First-principles data

crystal  symmetry  system  theory  remark  result
Zn2SnSiN4  Pmn21  Ni on Sn's site, in equilibrium with the phases into which the crystal would decompose  r2SCAN with HSE06 band edges  further charges may be stable  defect formation enthalpy with the Fermi energy at midgap 3.74 eV
Si0.95Y0.05O0.44N1.02 glass  -  -  r2SCAN+rVV10  a learned potential made the glass  site-averaged N Born charge -2.34 e; site-averaged O Born charge -1.98 e; site-averaged Si Born charge 3.25 e; site-averaged Y Born charge 3.62 e
β-RbSmMo2O8  -  Nb-on-Mo substitution  HSE  4f levels left out  (+/−) transition level above the valence band 1.60 eV; (+/−) transition level below the conduction band 3.51 eV
ordered MoSe0.5S1.5  P3m1  neutral vacancy on the Se sublattice, under selenium-rich conditions  r2SCAN+rVV10  -  formation energy of the unrelaxed defect 2.86 eV; ΔM_net 0.0 Bohr magnetons
mercury lead fluoride HgPbF6  R-3  same cell size and shape as HgSnF6  GGA-PBEsol  -  lowest zone-center optical phonon frequency (negative if imaginary) 72.61 cm⁻¹
ordered GaP0.25As0.75  P-4m2  -  r²SCAN  -  lattice parameter a 3.971 Å; lattice constant c 11.21 Å
Ca3SbP  Pmma  -  r2SCAN+rVV10  -  calcium 3d density of states at the Fermi energy per eV per calcium atom 0.017; antimony 5s density of states at the Fermi energy per eV per antimony atom 0.001; antimony 5p density of states at the Fermi energy per eV per antimony atom 0.029; phosphorus 3p density of states at the Fermi energy per eV per phosphorus atom 0.011
β-(In0.125Ga0.875)2O3/β-Al0.5In0.25Ga1.25O3 heterojunction, pseudomorphic on β-Ga2O3(010)  -  -  a dielectric-dependent hybrid + SOC  -  conduction band step from β-(In0.125Ga0.875)2O3 to β-Al0.5In0.25Ga1.25O3 0.449 eV; computed band gap Eg of β-(In0.125Ga0.875)2O3 4.85 eV; computed band gap Eg of β-Al0.5In0.25Ga1.25O3 5.17 eV